{"formula": "C4H14Li2O12P4", "sg": "C2/c", "xc": "r2SCAN+rVV10", "average Bader volume of Li [Å^3]": 2.8, "average Bader volume of H [Å^3]": 4.2, "average Bader volume of C [Å^3]": 10.4, "average Bader volume of P [Å^3]": 3.5, "average Bader volume of O [Å^3]": 17.7}
{"formula": "As4 La2 Mn1 Rh3", "sg": "P-4m2", "xc": "r²SCAN", "average Bader volume of La [Å^3]": 21.2, "average Bader volume of Mn [Å^3]": 13.4, "average Bader volume of Rh [Å^3]": 18.9, "average Bader volume of As [Å^3]": 19.3}
{"formula": "Cu4 Ir1 Zn1", "sg": "Cmmm", "xc": "r²SCAN", "average Bader volume of Ir [Å^3]": 18.0, "average Bader volume of Cu [Å^3]": 11.3, "average Bader volume of Zn [Å^3]": 10.5}
{"formula": "Ti3Nb13", "sg": "Amm2", "xc": "r²SCAN", "average Bader volume of Ti [Å^3]": 12.8, "average Bader volume of Nb [Å^3]": 19.0}
{"formula": "Hf3VRu2", "sg": "P4/mmm", "xc": "r²SCAN", "average Bader volume of Hf [Å^3]": 14.4, "average Bader volume of V [Å^3]": 17.8, "average Bader volume of Ru [Å^3]": 21.9}
{"formula": "Cu2 O4 Ra1", "sg": "I4_1/a", "xc": "r²SCAN", "average Bader volume of Ra [Å^3]": 26.1, "average Bader volume of Cu [Å^3]": 10.4, "average Bader volume of O [Å^3]": 12.6}
{"formula": "Nb2 Te1", "sg": "C2/m", "xc": "r²SCAN", "average Bader volume of Nb [Å^3]": 17.5, "average Bader volume of Te [Å^3]": 27.8}
{"formula": "KRa2ReO6", "sg": "P21/c", "xc": "r²SCAN", "average Bader volume of K [Å^3]": 16.2, "average Bader volume of Ra [Å^3]": 27.7, "average Bader volume of Re [Å^3]": 8.5, "average Bader volume of O [Å^3]": 14.6}
{"formula": "CaSc5Pt6", "sg": "Cmmm", "xc": "r²SCAN", "average Bader volume of Ca [Å^3]": 11.8, "average Bader volume of Sc [Å^3]": 10.2, "average Bader volume of Pt [Å^3]": 25.9}
{"formula": "C4H14I6N2Pb", "sg": "P2_1/c", "xc": "r2SCAN+rVV10", "average Bader volume of N [Å^3]": 13.1, "average Bader volume of H [Å^3]": 5.2, "average Bader volume of Pb [Å^3]": 26.5, "average Bader volume of C [Å^3]": 9.2, "average Bader volume of I [Å^3]": 50.7}
{"formula": "Pd3 Si1 Sr1", "sg": "Imma", "xc": "r²SCAN", "average Bader volume of Sr [Å^3]": 19.1, "average Bader volume of Pd [Å^3]": 22.4, "average Bader volume of Si [Å^3]": 13.8}
{"formula": "Pd4BiSe", "sg": "Imma", "xc": "r²SCAN", "average Bader volume of Pd [Å^3]": 17.0, "average Bader volume of Bi [Å^3]": 21.3, "average Bader volume of Se [Å^3]": 17.8}
{"formula": "Cr2 Cs1 O8 Pd1", "sg": "P-3", "xc": "r²SCAN", "average Bader volume of Cs [Å^3]": 34.7, "average Bader volume of Pd [Å^3]": 11.8, "average Bader volume of Cr [Å^3]": 7.4, "average Bader volume of O [Å^3]": 16.1}
{"formula": "Cr1 Pd5 Sb1", "sg": "P4/mmm", "xc": "r²SCAN", "average Bader volume of Cr [Å^3]": 11.2, "average Bader volume of Pd [Å^3]": 17.4, "average Bader volume of Sb [Å^3]": 18.2}
{"formula": "Cu9 H2 O20 P4", "sg": "P-1", "xc": "r2SCAN+U", "average Bader volume of Cu [Å^3]": 10.6, "average Bader volume of H [Å^3]": 1.5, "average Bader volume of P [Å^3]": 2.7, "average Bader volume of O [Å^3]": 13.3}
{"formula": "Ba1 F1 O3 P1", "sg": "P2_1/c", "xc": "r²SCAN", "average Bader volume of Ba [Å^3]": 23.9, "average Bader volume of P [Å^3]": 2.9, "average Bader volume of O [Å^3]": 16.3, "average Bader volume of F [Å^3]": 14.4}
{"formula": "Al1 Sc1 Zn1", "sg": "Imma", "xc": "r²SCAN", "average Bader volume of Sc [Å^3]": 12.6, "average Bader volume of Zn [Å^3]": 21.0, "average Bader volume of Al [Å^3]": 17.9}
{"formula": "In1 Te2 Y1", "sg": "R3m", "xc": "r2SCAN+rVV10", "average Bader volume of Y [Å^3]": 16.5, "average Bader volume of In [Å^3]": 31.1, "average Bader volume of Te [Å^3]": 43.6}
{"formula": "Ac1 Al2", "sg": "P6/mmm", "xc": "r²SCAN", "average Bader volume of Ac [Å^3]": 29.1, "average Bader volume of Al [Å^3]": 27.6}
{"formula": "Sr3Pd3Sn", "sg": "Cmcm", "xc": "r²SCAN", "average Bader volume of Sr [Å^3]": 20.8, "average Bader volume of Pd [Å^3]": 30.0, "average Bader volume of Sn [Å^3]": 32.2}
{"formula": "Cd1 Te1", "sg": "Pmmn", "xc": "r2SCAN+rVV10", "average Bader volume of Cd [Å^3]": 24.4, "average Bader volume of Te [Å^3]": 44.2}
{"formula": "Np1 Pb1 Pd1 Se3", "sg": "P2_1/m", "xc": "r2SCAN+rVV10", "average Bader volume of Pb [Å^3]": 24.8, "average Bader volume of Pd [Å^3]": 18.8, "average Bader volume of Np [Å^3]": 20.6, "average Bader volume of Se [Å^3]": 29.9}
{"formula": "Cd1 H1 K2 Sb1", "sg": "P2_1/m", "xc": "r2SCAN+rVV10", "average Bader volume of K [Å^3]": 23.8, "average Bader volume of Cd [Å^3]": 24.6, "average Bader volume of Sb [Å^3]": 50.3, "average Bader volume of H [Å^3]": 18.1}
{"formula": "Ba4 Bi3 O11", "sg": "Amm2", "xc": "r²SCAN", "average Bader volume of Ba [Å^3]": 25.4, "average Bader volume of Bi [Å^3]": 14.0, "average Bader volume of O [Å^3]": 16.4}
{"formula": "C18H28N2O2", "sg": "P-1", "xc": "r2SCAN+rVV10", "average Bader volume of C [Å^3]": 8.5, "average Bader volume of H [Å^3]": 6.4, "average Bader volume of O [Å^3]": 16.8, "average Bader volume of N [Å^3]": 10.1}
{"formula": "Na2Cr2As2H", "sg": "I4/mmm", "xc": "r²SCAN", "average Bader volume of Na [Å^3]": 9.4, "average Bader volume of Cr [Å^3]": 11.7, "average Bader volume of As [Å^3]": 33.8, "average Bader volume of H [Å^3]": 6.4}
{"formula": "Bi1 Sn1", "sg": "P4/nmm", "xc": "r2SCAN+rVV10", "average Bader volume of Sn [Å^3]": 28.4, "average Bader volume of Bi [Å^3]": 33.6}
{"formula": "Ag1 Am1 Ba1 Se3", "sg": "Cmcm", "xc": "r2SCAN+rVV10", "average Bader volume of Ag [Å^3]": 20.3, "average Bader volume of Ba [Å^3]": 27.1, "average Bader volume of Am [Å^3]": 20.8, "average Bader volume of Se [Å^3]": 31.9}
{"formula": "ordered GaAs0.875P0.125", "sg": "F-43m", "xc": "r²SCAN", "average Bader volume of Ga [Å^3]": 16.4, "average Bader volume of As [Å^3]": 28.6, "average Bader volume of P [Å^3]": 27.1}
{"formula": "Au1 Cl6 Cs2 I1", "sg": "I4/mmm", "xc": "r2SCAN+rVV10", "average Bader volume of Cs [Å^3]": 41.5, "average Bader volume of Au [Å^3]": 20.2, "average Bader volume of I [Å^3]": 27.2, "average Bader volume of Cl [Å^3]": 32.1}
{"formula": "Ba1 Ir3 Sn2", "sg": "P6/mmm", "xc": "r²SCAN", "average Bader volume of Ba [Å^3]": 24.1, "average Bader volume of Ir [Å^3]": 22.9, "average Bader volume of Sn [Å^3]": 16.7}
{"formula": "Ge13 Ir4 Yb3", "sg": "Pm-3n", "xc": "r²SCAN", "average Bader volume of Yb [Å^3]": 15.1, "average Bader volume of Ir [Å^3]": 20.9, "average Bader volume of Ge [Å^3]": 18.0}